First-principles data

compound & space group & theory & result \\
\hline
C$_{5}$Si$_{2}$TiW$_{2}$ & R3m & PET-MAD-S 1.6 (machine-learned potential) & cell volume V (hexagonal axes, Z = 3) 352.9 Å³; volume per atom 11.76 Å³ \\
TaZr & P-3m1 & DFT (PBEsol) & conventional cell volume (4 atoms) 79.42 Å³; volume per atom 19.85 Å³ \\
Al$_{2}$LaSi$_{2}$ & P-3m1 & PET-MAD-S 1.6 (machine-learned potential) & cell volume 109.4 Å³; number of atoms in the cell 5; volume per atom 21.89 Å³ \\
B2 PtTi & - & DFT (r2SCAN) & conventional cell volume 31.65 Å³; number of atoms in the cell 2; volume per atom 15.83 Å³ \\
B$_{2}$Fe$_{3}$Ni & Fmm2 & PET-OMat-S (machine-learned potential) & unit cell volume (24 atoms) 215.9 Å³ \\
Mg$_{2}$Te$_{3}$Zn & Cc & hybrid DFT (HSE06) & unit cell volume 771.3 Å³; number of atoms in the cell 24; volume per atom 32.14 Å³ \\
SnTiReTe6 & Cm & PET-OMat-S (machine-learned potential) & cell volume V 577.6 Å³; number of atoms in the cell 18 \\
BaPtNiAs2 & I-4m2 & SevenNet-0 (machine-learned potential) & unit cell volume (10 atoms) 217.1 Å³ \\
NbAu & Cmme & DFT (PBEsol) & unit cell volume (8 atoms) 137.3 Å³; volume per atom 17.16 Å³ \\
Ca$_{4}$N$_{8}$PuTh$_{3}$ & R-3m & DFT (r2SCAN) & unit cell volume (hexagonal axes, 48 atoms) 788.2 Å³ \\
Co$_{9}$Ni$_{3}$P$_{7}$Zn$_{2}$ & P-6 & DFT (PBE) & unit-cell volume (Z = 1) 241.3 Å³ \\
BiFeO$_{6}$PbTi & Imm2 & DFT (r2SCAN) & volume of the unit cell (Z = 2) 266.6 Å³ \\
Na3TaTe4 & P-421c & DFT (PBE) & cell volume V 529.4 Å³; number of atoms in the cell 16 \\
Au$_{2}$CuY & I4/mmm & DFT (r2SCAN) & volume of the unit cell 151.9 Å³; number of atoms in the cell 8 \\
ZnSnO$_{3}$ (zinc metastannate) & Pnma & DFT (PBE) & volume of the conventional unit cell (Z = 4) 230.2 Å³ \\
HfO$_{5}$V$_{2}$ & R-3m & r²SCAN+U & unit cell volume (hexagonal axes, 24 atoms) 274.3 Å³; volume per atom 11.43 Å³ \\
Ag$_{2}$O (silver oxide) & P4$_{2}$/mnm & DFT (LDA) & volume of the unit cell (Z = 2) 87.71 Å³ \\
In$_{2}$N$_{3}$Y & Cmc2$_{1}$ & DFT (r2SCAN) & unit cell volume 392.6 Å³; number of atoms in the cell 24; volume per atom 16.36 Å³ \\
OSc$_{2}$YZr & P4/mmm & DFT (r2SCAN) & volume of the unit cell 100.2 Å³; number of atoms in the cell 5 \\
rocksalt hafnium nitride & Fm-3m & DFT (LDA) & cell volume V 88.95 Å³; number of formula units Z 4 \\
SrNiH2O & P4/mmm & DFT (r2SCAN) & cell volume 51.35 Å³; number of formula units Z 1 \\
HfO$_{6}$Th$_{2}$ & P2/c & DFT (r2SCAN) & unit cell volume 250.9 Å³; number of formula units Z 2 \\
Sc$_{2}$Te$_{3}$ (scandium(III) telluride) & P2$_{1}$/m & SevenNet-l3i5 (machine-learned potential) & unit cell volume 305.4 Å³; number of formula units Z 2 \\
CuAg3Si2Se6 & P1 & hybrid DFT (HSE06) & volume of the conventional unit cell (12 atoms) 287.8 Å³ \\
infinite-layer NiO$_{2}$Y & P4/mmm & MACE-MPA-0 (machine-learned potential) & unit-cell volume (Z = 1) 47.83 Å³; volume per atom 11.96 Å³ \\
Ge$_{2}$HfSi & Pm & DFT (PBE) & unit cell volume 85.93 Å³; number of atoms in the cell 4; volume per atom 21.48 Å³ \\
AlVZr & Amm2 & DFT (r2SCAN) & unit-cell volume (Z = 8) 423.1 Å³ \\
IInP$_{2}$Rb$_{4}$ & R-3m & r²SCAN+rVV10 & volume of the unit cell (hexagonal axes, Z = 3) 980.9 Å³; volume per atom 40.87 Å³ \\
CoW & Pmma & DFT (PBEsol) & volume of the conventional unit cell (4 atoms) 50.80 Å³ \\
double perovskite cesium silver antimony chloride & - & DFT (PBE) & unit cell volume 1275 Å³; number of atoms in the cell 40 \\
BaCuO2 & Cmmm & DFT (PBEsol) & unit cell volume (Z = 2) 117.7 Å³ \\
B$_{6}$Mo$_{2}$W & R-3m & HISS & cell volume (hexagonal axes, Z = 3) 231.2 Å³ \\